Simulation summary

compound, space group, method, cell volume per atom [Å³ per atom]
K2Ca2(SO4)3, P212121, DFT (r2SCAN), 14.4